Computed values

With r²SCAN+rVV10, we obtain for P-3m1 Ti2O(0001)/P-3m1 AgScSe2(0001) a shortest distance across of 2.56 Å and an interface dipole of 1.71 eV.

Calculations on Pm-3m CoGa(111)/R-3m RbHoO2(0001) with r²SCAN+rVV10 yield a shortest distance across of 3.55 Å and an interface dipole of 3.46 eV.

Calculations on Fm-3m ScB12(110) on F-43m BN(110) with r²SCAN+rVV10 yield a shortest distance across of 1.60 Å and an interface dipole of 0.99 eV.

Calculations on Fm-3m Cu(111)/I-42d AgGaS2(110), coincidence cell 4 with r²SCAN+rVV10 yield a shortest distance across of 2.27 Å and an interface dipole of -0.000470 eV.

With r²SCAN+rVV10, we obtain for Pmmn Cu3Sn(100) on P42/nmc ZrO2(100) a shortest distance across of 2.14 Å and an interface dipole of 1.06 eV.